First-principles data

According to r2SCAN, CuMgCr₄Se₈ (copper magnesium chromium selenide) (space group F-43m) (at 600 K) has a Λ_median of heat-carrying phonons of 43 nm, a median group velocity of heat-carrying phonons of 2.1 km/s and a median lifetime of heat-carrying phonons of 15 ps.
At the r2SCAN+rVV10 level, MnP₂Rb₂S₆ (space group P2₁/c) (at 300 K) shows a Λ_median of heat-carrying phonons of 4.7 nm, a median group velocity of heat-carrying phonons of 1.8 km/s and a median lifetime of heat-carrying phonons of 3.1 ps.
According to r2SCAN, O₆Si₂Ti (space group C2/c) (at 600 K) has a Λ_median of heat-carrying phonons of 11 nm, a median group velocity of heat-carrying phonons of 3.9 km/s and a median lifetime of heat-carrying phonons of 3.0 ps.
At the r2SCAN+rVV10 level, GeK₃Se₃ (space group C2/m) (at 300 K) shows a Λ_median of heat-carrying phonons of 7.0 nm, a median group velocity of heat-carrying phonons of 1.7 km/s and a median lifetime of heat-carrying phonons of 3.7 ps.
According to r2SCAN, orthorhombic zinc germanium dinitride (at 300 K) has a Λ_median of heat-carrying phonons of 470 nm, a median group velocity of heat-carrying phonons of 3.8 km/s and a median lifetime of heat-carrying phonons of 100 ps.
At the r2SCAN+rVV10 level, P₂S₆Sc (space group R3) (at 600 K) shows a Λ_median of heat-carrying phonons of 16 nm, a median group velocity of heat-carrying phonons of 2.4 km/s and a median lifetime of heat-carrying phonons of 6.0 ps.
According to r2SCAN+rVV10, BiSb₃Te₆ (space group R3m) (at 300 K) has a Λ_median of heat-carrying phonons of 15 nm, a median group velocity of heat-carrying phonons of 1.3 km/s and a median lifetime of heat-carrying phonons of 12 ps.
At the r2SCAN+rVV10 level, tetragonal BiOI (space group P4/nmm) (at 300 K) shows a Λ_median of heat-carrying phonons of 17 nm, a median group velocity of heat-carrying phonons of 1.7 km/s and a median lifetime of heat-carrying phonons of 10 ps.
At the r2SCAN level, NaOsO3 (space group Pnma) (at 300 K) shows a Λ_median of heat-carrying phonons of 27 nm, a median group velocity of heat-carrying phonons of 3.0 km/s and a median lifetime of heat-carrying phonons of 8.4 ps.
According to r2SCAN, Rb2Li14Pb3O14 (space group Immm) (at 300 K) has a Λ_median of heat-carrying phonons of 38 nm, a median group velocity of heat-carrying phonons of 2.6 km/s and a median lifetime of heat-carrying phonons of 11 ps.
According to r2SCAN, La2BiInO7 (space group Imma) (at 600 K) has a Λ_median of heat-carrying phonons of 26 nm, a median group velocity of heat-carrying phonons of 2.8 km/s and a median lifetime of heat-carrying phonons of 9.3 ps.
According to r2SCAN+U, Ni2InSbO6 (space group R3) (at 300 K) has a Λ_median of heat-carrying phonons of 95 nm, a median group velocity of heat-carrying phonons of 3.4 km/s and a median lifetime of heat-carrying phonons of 25 ps.
At the r2SCAN level, Sr₂CaO₃ (strontium calcium oxide) (space group P-3m1) (at 300 K) shows a Λ_median of heat-carrying phonons of 40 nm, a median group velocity of heat-carrying phonons of 3.3 km/s and a median lifetime of heat-carrying phonons of 11 ps.
According to r2SCAN, cubic double perovskite barium magnesium tungstate (at 600 K) has a Λ_median of heat-carrying phonons of 16 nm, a median group velocity of heat-carrying phonons of 3.0 km/s and a median lifetime of heat-carrying phonons of 6.1 ps.
At the r2SCAN level, KSi2N3 (space group Cmc21) (at 600 K) shows a Λ_median of heat-carrying phonons of 59 nm, a median group velocity of heat-carrying phonons of 5.2 km/s and a median lifetime of heat-carrying phonons of 9.4 ps.
At the r2SCAN level, Bi₂BrNdO₄ (space group P4/mmm) (at 300 K) shows a Λ_median of heat-carrying phonons of 37 nm, a median group velocity of heat-carrying phonons of 2.1 km/s and a median lifetime of heat-carrying phonons of 16 ps.
At the r2SCAN level, LaCuMgS₃ (lanthanum copper magnesium sulfide) (space group P2₁/m) (at 300 K) shows a Λ_median of heat-carrying phonons of 31 nm, a median group velocity of heat-carrying phonons of 2.6 km/s and a median lifetime of heat-carrying phonons of 10 ps.
According to r2SCAN+U, C₆Ca₃Fe₂MgO₁₈ (space group P-1) (at 600 K) has a Λ_median of heat-carrying phonons of 6.3 nm, a median group velocity of heat-carrying phonons of 3.1 km/s and a median lifetime of heat-carrying phonons of 1.9 ps.
At the r2SCAN+U+rVV10 level, CoBr2 (space group P-3m1) (at 300 K) shows a Λ_median of heat-carrying phonons of 14 nm, a median group velocity of heat-carrying phonons of 2.0 km/s and a median lifetime of heat-carrying phonons of 5.6 ps.
At the r2SCAN level, RbHoO2 (space group R-3m) (at 600 K) shows a Λ_median of heat-carrying phonons of 8.6 nm, a median group velocity of heat-carrying phonons of 2.5 km/s and a median lifetime of heat-carrying phonons of 3.6 ps.
According to r2SCAN, magnesium germanium diphosphide (space group I-42d) (at 600 K) has a Λ_median of heat-carrying phonons of 79 nm, a median group velocity of heat-carrying phonons of 3.2 km/s and a median lifetime of heat-carrying phonons of 24 ps.
According to r2SCAN, beryllia (space group P6₃/m) (at 300 K) has a Λ_median of heat-carrying phonons of 150 nm, a median group velocity of heat-carrying phonons of 6.2 km/s and a median lifetime of heat-carrying phonons of 23 ps.
At the r2SCAN level, Föppl-structure dilithium peroxide (at 300 K) shows a Λ_median of heat-carrying phonons of 6.4 nm, a median group velocity of heat-carrying phonons of 4.4 km/s and a median lifetime of heat-carrying phonons of 1.3 ps.
According to r2SCAN+U, CoVO3 (space group P-1) (at 300 K) has a Λ_median of heat-carrying phonons of 41 nm, a median group velocity of heat-carrying phonons of 3.7 km/s and a median lifetime of heat-carrying phonons of 8.8 ps.
According to r2SCAN, Cu₂HfSeTe₂ (space group C2/m) (at 600 K) has a Λ_median of heat-carrying phonons of 28 nm, a median group velocity of heat-carrying phonons of 1.7 km/s and a median lifetime of heat-carrying phonons of 16 ps.
At the r2SCAN level, B₂CaLi₄O₆ (space group Pnnm) (at 300 K) shows a Λ_median of heat-carrying phonons of 29 nm, a median group velocity of heat-carrying phonons of 3.5 km/s and a median lifetime of heat-carrying phonons of 7.1 ps.
At the r2SCAN level, Ca2NbN3 (space group Cmc21) (at 600 K) shows a Λ_median of heat-carrying phonons of 28 nm, a median group velocity of heat-carrying phonons of 3.9 km/s and a median lifetime of heat-carrying phonons of 6.0 ps.
At the r2SCAN level, LuMoO4Cl (space group P-1) (at 300 K) shows a Λ_median of heat-carrying phonons of 22 nm, a median group velocity of heat-carrying phonons of 2.4 km/s and a median lifetime of heat-carrying phonons of 8.3 ps.
According to r2SCAN+rVV10, ordered GeSe₀.₂₅S₀.₇₅ (space group P-1) (at 300 K) has a Λ_median of heat-carrying phonons of 32 nm, a median group velocity of heat-carrying phonons of 2.0 km/s and a median lifetime of heat-carrying phonons of 14 ps.
At the r2SCAN level, NdP₅ (neodymium phosphide) (space group P2₁/m) (at 600 K) shows a Λ_median of heat-carrying phonons of 31 nm, a median group velocity of heat-carrying phonons of 2.9 km/s and a median lifetime of heat-carrying phonons of 9.3 ps.
At the r2SCAN+rVV10 level, MgGa₂Te₄ (magnesium gallium telluride) (space group I-4) (at 300 K) shows a Λ_median of heat-carrying phonons of 78 nm, a median group velocity of heat-carrying phonons of 1.6 km/s and a median lifetime of heat-carrying phonons of 40 ps.
According to r2SCAN, O₄RhSb (space group P2₁/c) (at 600 K) has a Λ_median of heat-carrying phonons of 20 nm, a median group velocity of heat-carrying phonons of 3.8 km/s and a median lifetime of heat-carrying phonons of 5.1 ps.